DFT results

r²SCAN+rVV10 gives Sc2Te2S [P21/m] a density of 4.76 g/cm3, a signed distance to the hull of all other phases (positive above) of 67 meV atom⁻¹, an atomization energy per atom of 4.94 eV per atom and a total DOS at the Fermi energy of 0.02 per eV per atom.
r2SCAN gives Hf<sub>10</sub>La<sub>6</sub>KSe<sub>6</sub>S<sub>20</sub> [C2/m] a density of 5.77 g/cm3, an atomization energy per atom of 5.79 eV per atom and a total DOS at the Fermi energy of 0.298 per eV per atom.
r2SCAN gives AuBaO<sub>2</sub> [P4/mmm] a density of 8.97 g/cm3.
r2SCAN gives amorphous Cu<sub>0.59</sub>Zr<sub>0.41</sub> (remark: a learned potential made the glass) a density of 7.612 g/cm3, a ⟨CN⟩ of 12.07, a bond length averaged over all bonds of 2.841 Å and an E<sub>form</sub> of -0.060 eV per atom.
r2SCAN predicts that Ga<sub>6</sub>Sc<sub>5</sub>Y [Immm] has a density of 5.25 g/cm3.
Measurements on Cr2AlC (P63/mmc) find a density of 5.24 g/cm³ (theoretical (X-ray) density). r2SCAN gives chromium aluminum carbide MAX phase a density of 5.27 g/cm3, a signed distance to the hull of all other phases (positive above) of -7 meV atom⁻¹, an atomization energy per atom of 4.68 eV per atom and a total DOS at the Fermi energy of 0.43 per eV per atom.
r²SCAN+rVV10 predicts that amorphous Sn71Zn29 oxide (remark: a learned potential made the glass) has a density of 6.420 g/cm3, a tensile modulus of 123.437 GPa, a mean cation coordination number of 5.532, a bond length averaged over all bonds of 2.055 Å and an E<sub>form</sub> of -1.718 eV per atom.
r²SCAN+rVV10 predicts that amorphous Hf<sub>0.53</sub>Sc<sub>0.47</sub>O<sub>1.765</sub> (remark: a learned potential made the glass) has a density of 7.03 g/cm3.
r2SCAN predicts that Mg4W13Ru12 [I-43m] (no spin) has a density of 13.75 g/cm3, an atomization energy per atom of 6.28 eV per atom and a total DOS at the Fermi energy of 0.84 per eV per atom.
r²SCAN+rVV10 gives amorphous SiAlHfO<sub>x</sub>N<sub>y</sub> (Si:Al:Hf = 40:31:29, O:N = 87:13) (remark: a learned potential made the glass) a density of 4.83 g/cm3.
r2SCAN predicts that LiKTe [P4/nmm] has a density of 3.20 g/cm3, a signed distance to the hull of all other phases (positive above) of -57 meV atom⁻¹ and an atomization energy per atom of 2.83 eV per atom.
r2SCAN predicts that Ta5Ga2Sn [Fmmm] has a density of 13.91 g/cm3, a signed distance to the hull of all other phases (positive above) of 16 meV atom⁻¹, an atomization energy per atom of 6.33 eV per atom and a total DOS at the Fermi energy of 0.61 per eV per atom.
r²SCAN+rVV10 predicts that tetragonal BeHgTe2 [#122] has a density of 6.97 g/cm3, a signed distance to the hull of all other phases (positive above) of 13 meV atom⁻¹ and an atomization energy per atom of 2.71 eV per atom.
r2SCAN gives ordered Ga<sub>0.25</sub>Al<sub>0.75</sub>Sb [R3m] a density of 4.515 g/cm3, a mean distance to the closest neighbouring atom of 2.667 Å, a unit-cell parameter a of 4.362 Å, a c of 42.71 Å and a Sb-site bond length averaged over the 4 nearest neighbours of 2.670 Å.
r²SCAN+rVV10 gives amorphous Ta<sub>0.84</sub>Zr<sub>0.16</sub>O<sub>2.42</sub> (remark: a learned potential made the glass) a density of 7.304 g/cm3, a tensile modulus of 95.232 GPa, a mean cation coordination number of 5.750, a bond length averaged over all bonds of 1.985 Å and an E<sub>form</sub> of -3.108 eV per atom.
r2SCAN gives Ga<sub>5</sub>Ge<sub>3</sub> [P-43m] a density of 4.91 g/cm3, a signed distance to the hull of all other phases (positive above) of 176 meV atom⁻¹, an atomization energy per atom of 3.05 eV per atom and a total DOS at the Fermi energy of 0.33 per eV per atom.
r²SCAN+rVV10 gives amorphous Hf<sub>0.5</sub>Al<sub>0.39</sub>Si<sub>0.11</sub>O<sub>1.805</sub> (remark: a learned potential made the glass) a density of 6.55 g/cm3.
r²SCAN+U gives CeTm2O4 [C2/m] a density of 8.63 g/cm3 and a signed distance to the hull of all other phases (positive above) of 146 meV atom⁻¹.
r2SCAN gives CoMnSi [P-62m] a density of 6.55 g/cm3, a signed distance to the hull of all other phases (positive above) of 24 meV atom⁻¹, an atomization energy per atom of 4.65 eV per atom and a total DOS at the Fermi energy of 0.52 per eV per atom.
HSE06 predicts that ThBiDy<sub>2</sub>LaO<sub>4</sub>Te [P4mm] has a density of 8.90 g/cm3 and a signed distance to the hull of all other phases (positive above) of 72 meV atom⁻¹.
HSE06+D3 gives Hg<sub>3</sub>TeSe<sub>2</sub> [Cc] a density of 8.23 g/cm3 and a signed distance to the hull of all other phases (positive above) of 6 meV atom⁻¹.
r²SCAN+U gives Magnéli phase V<sub>7</sub>O<sub>13</sub> a density of 4.66 g/cm3, a signed distance to the hull of all other phases (positive above) of 1 meV atom⁻¹ and a total DOS at the Fermi energy of 0.08 per eV per atom.
r2SCAN gives orthorhombic Fe5TmB2 [#71] a density of 8.46 g/cm3, a signed distance to the hull of all other phases (positive above) of 24 meV atom⁻¹ and a total DOS at the Fermi energy of 0.36 per eV per atom.
r²SCAN+rVV10 predicts that PaOI2 [R3m] has a density of 7.67 g/cm3, a signed distance to the hull of all other phases (positive above) of -63 meV atom⁻¹ and an atomization energy per atom of 5.37 eV per atom.